DFT results

At the r2SCAN with HSE06 band edges level, Gd on Ti's site in Al4TiO8 in C2/m (remark: further charges may be stable) shows an emission width at 300 K (electron capture at charge 0) of 0.81 eV.
According to r2SCAN with HSE06 band edges, a native Zr interstitial in K2NiF4-type Ba2ZrO4 (remark: further charges may be stable) has an emission width at 300 K (hole capture at charge +3) of 0.70 eV.
According to r2SCAN+rVV10 with HSE06 band edges, F replacing S in Ge1 Rb2 S3 in C2/m (site 4i at 0.39 0 0.59) has an emission width at 300 K (hole capture at charge -1) of 0.58 eV.
According to r2SCAN with HSE06 band edges, Ni replacing Mg in Mg2 N3 V1 in Cmc21 (remark: further charges may be stable) has an emission width at 300 K (electron capture at charge +1) of 0.45 eV.
At the r2SCAN with HSE06 band edges level, F replacing O in clinopyroxene zinc metasilicate in C2/c (site 8f at 0.12 0.26 0.13) shows an emission width at 300 K (hole capture at charge 0) of 0.76 eV.
At the r2SCAN with HSE06 band edges level, Cl on O's site in wolframite InTaO4 in P2/c (site 4g at 0.24 0.12 0.6) shows an emission width at 300 K (hole capture at charge 0) of 0.67 eV.
At the r2SCAN with HSE06 band edges level, S on the In site in In1 S6 Sc3 in R3 shows an emission width at 300 K (electron capture at charge 0) of 0.45 eV.
According to r2SCAN with HSE06 band edges, Pr replacing Li in LiScO2 (lithium scandate) in I41/amd has an emission width at 300 K (hole capture at charge +1) of 0.57 eV.
According to r2SCAN with HSE06 band edges, Mg replacing Al in Al2 Ca1 O6 Si1 in Cc (site 4a at 0.01 0.41 0.52) has an emission width at 300 K (electron capture at charge 0) of 0.67 eV.
According to r2SCAN with HSE06 band edges, K replacing Ba in Ba1 Ca2 Mg1 O8 Si2 in P-3 (remark: further charges may be stable) has an emission width at 300 K (electron capture at charge 0) of 0.82 eV.
According to r2SCAN with HSE06 band edges, Er vacancy in K4Er3ScO8 in R-3m has an emission width at 300 K (electron capture at charge -2) of 0.63 eV.
At the r2SCAN+rVV10 with HSE06 band edges level, an As vacancy defect in As2 Ba1 Ga2 in P21/c (site 4e at 0.29 0.11 0.97) shows an emission width at 300 K (hole capture at charge -3) of 0.30 eV.
At the r2SCAN+rVV10 with HSE06 band edges level, O replacing As in As2 Ba2 Mg1 in Cmc21 (site 4a at 0 0.17 0.71) shows an emission width at 300 K (hole capture at charge 0) of 0.31 eV.
According to r2SCAN with HSE06 band edges, Sb replacing Ge in As1 Ge1 P1 Zn1 in Cc has an emission width at 300 K (hole capture at charge 0) of 0.26 eV.
According to HSE06, Ag replacing In in ZnInGaO4 (indium gallium zinc oxide) in R3m has an emission width at 300 K (hole capture at charge -1) of 0.55 eV.
According to r2SCAN with HSE06 band edges, P replacing Se in Pt2 Se3 Tl1 in P-3m1 has an emission width at 300 K (electron capture at charge 0) of 0.23 eV.